DFT results

GGA-PBEsol run on Cd2ZnGe (F-43m) finished: average DOS within approximately ±0.2 eV of the Fermi level = 0.325 states/eV per atom, mean Fermi speed = 9.697 10⁵ m/s
GGA-PBEsol run on PtSnO2 (R-3m) finished: average DOS within approximately ±0.2 eV of the Fermi level = 0.384 states/eV per atom, Hill-averaged shear modulus GH = 23.88 GPa, E_Hill = 67.45 GPa, C11 = 137.3 GPa, C12 = 92.20 GPa, C13 = 134.3 GPa
DFT-LDA run on Ru2GeSi (P4/mmm) (remark: doubtful) finished: average DOS within approximately ±0.2 eV of the Fermi level = 0.152 states/eV per atom
GGA-PBE run on TaWSi4 (P4/mmm) finished: average DOS within approximately ±0.2 eV of the Fermi level = 0.217 states/eV per atom
GGA-PBEsol run on lutetium monosulfide (Fm-3m), on the lattice of LaS finished: average DOS within approximately ±0.2 eV of the Fermi level = 0.601 states/eV per atom, mean Fermi speed = 6.902 10⁵ m/s, C11 = 41.45 GPa, C12 = 9.13 GPa, C44 = 6.07 GPa, unscreened plasma energy averaged over polarisation directions = 5.929 eV
vdW-DF run on MoAg (Pmma) finished: average DOS within approximately ±0.2 eV of the Fermi level = 0.930 states/eV per atom, mean Fermi speed = 3.501 10⁵ m/s
DFT-LDA run on beta-NiZn (Pm-3m) finished: average DOS within approximately ±0.2 eV of the Fermi level = 0.573 states/eV per atom, mean Fermi speed = 4.618 10⁵ m/s
GGA-PBEsol run on L12 ZrIr3, +1.5% biaxial strain in the (001) plane finished: average DOS within approximately ±0.2 eV of the Fermi level = 0.675 states/eV per atom, mean Fermi speed = 5.270 10⁵ m/s, unscreened plasma energy averaged over polarisation directions = 6.210 eV, ħω_p,ab = 6.120 eV, Drude ħω_p (c-axis component) = 6.385 eV, direction-averaged resistivity scaling figure of merit (ρ0λ) = 7.781 10⁻¹⁶ Ω m²
GGA-PBEsol run on AlB2-type niobium diboride (P6/mmm), +2% uniaxial strain along [11-20] finished: average DOS within approximately ±0.2 eV of the Fermi level = 0.330 states/eV per atom, mean Fermi speed = 8.188 10⁵ m/s, unscreened plasma energy averaged over polarisation directions = 8.304 eV, direction-averaged resistivity scaling figure of merit (ρ0λ) = 6.337 10⁻¹⁶ Ω m², E(ε) − E(0) = 5.939 meV/atom, σ (uniaxial, tension positive) = 10.24 GPa
r²SCAN run on TaRuRhCu (P4mm) finished: average DOS within approximately ±0.2 eV of the Fermi level = 0.412 states/eV per atom, mean Fermi speed = 4.118 10⁵ m/s, unscreened plasma energy averaged over polarisation directions = 3.969 eV, ħω_p,ab = 4.217 eV, Drude ħω_p (c-axis component) = 3.418 eV, direction-averaged resistivity scaling figure of merit (ρ0λ) = 15.44 10⁻¹⁶ Ω m²
GGA-PBE run on zirconium monosulfide (P4/nmm) finished: average DOS within approximately ±0.2 eV of the Fermi level = 0.698 states/eV per atom
GGA-PBE run on TiCoNi2Al2(11-20) surface (P3m1), 4.1 Å film finished: average DOS within approximately ±0.2 eV of the Fermi level = 0.888 states/eV per atom
GGA-PBEsol run on B2 MgSc finished: average DOS within approximately ±0.2 eV of the Fermi level = 1.219 states/eV per atom, mean Fermi speed = 3.091 10⁵ m/s, Hill-averaged shear modulus GH = 30.03 GPa, E_Hill = 75.58 GPa, C11 = 67.20 GPa, C12 = 44.58 GPa
r²SCAN run on NbWGe4 (P4/mmm), on the lattice of VWGe4 finished: average DOS within approximately ±0.2 eV of the Fermi level = 0.259 states/eV per atom, unscreened plasma energy averaged over polarisation directions = 4.040 eV, ħω_p,ab = 4.604 eV, Drude ħω_p (c-axis component) = 2.563 eV, direction-averaged resistivity scaling figure of merit (ρ0λ) = 19.72 10⁻¹⁶ Ω m², ρ0λ within the basal plane = 15.30 10⁻¹⁶ Ω m²
PW91 run on V2CN (P-6m2) finished: average DOS within approximately ±0.2 eV of the Fermi level = 0.550 states/eV per atom, mean Fermi speed = 4.155 10⁵ m/s
GGA-PBEsol run on La2Bi (I4/mmm) finished: average DOS within approximately ±0.2 eV of the Fermi level = 1.408 states/eV per atom, Hill-averaged shear modulus GH = 30.10 GPa, E_Hill = 75.94 GPa, C11 = 81.93 GPa, C12 = 34.77 GPa, C13 = 34.66 GPa
GGA-PBE run on WC-type molybdenum phosphide, +4.5% biaxial strain in the (10-10) plane, other dimensions held finished: average DOS within approximately ±0.2 eV of the Fermi level = 0.455 states/eV per atom, mean Fermi speed = 5.463 10⁵ m/s, unscreened plasma energy averaged over polarisation directions = 4.990 eV, direction-averaged resistivity scaling figure of merit (ρ0λ) = 11.88 10⁻¹⁶ Ω m², E(ε) − E(0) = 90.46 meV/atom, average in-plane stress (σxx + σyy)/2 (tensile > 0) = 20.20 GPa
GGA-PBEsol run on LaPd2 (P6/mmm) finished: average DOS within approximately ±0.2 eV of the Fermi level = 0.612 states/eV per atom, mean Fermi speed = 4.149 10⁵ m/s, unscreened plasma energy averaged over polarisation directions = 3.993 eV, ħω_p,ab = 4.214 eV, Drude ħω_p (c-axis component) = 3.510 eV, direction-averaged resistivity scaling figure of merit (ρ0λ) = 15.44 10⁻¹⁶ Ω m²
GGA-PBE run on SrAl4 (I4/mmm) finished: average DOS within approximately ±0.2 eV of the Fermi level = 0.252 states/eV per atom
WC run on Hf2Pd (I4/mmm), on the lattice of Hf2Au finished: average DOS within approximately ±0.2 eV of the Fermi level = 0.775 states/eV per atom, mean Fermi speed = 3.833 10⁵ m/s
DFT-LDA run on InAuPdSb (P3m1), on the lattice of InAuCuSb finished: average DOS within approximately ±0.2 eV of the Fermi level = 0.411 states/eV per atom, mean Fermi speed = 7.687 10⁵ m/s
DFT-LDA run on MoSiC2 (P-4m2) finished: average DOS within approximately ±0.2 eV of the Fermi level = 0.693 states/eV per atom, mean Fermi speed = 3.752 10⁵ m/s
GGA-PBEsol run on TaMo3 (Pm-3m) finished: average DOS within approximately ±0.2 eV of the Fermi level = 1.521 states/eV per atom, mean Fermi speed = 3.485 10⁵ m/s
MS2 run on CsCl-type MgPd (Pm-3m), +2% biaxial strain in the (001) plane finished: average DOS within approximately ±0.2 eV of the Fermi level = 0.323 states/eV per atom, average in-plane stress (σxx + σyy)/2 (tensile > 0) = 0.205 GPa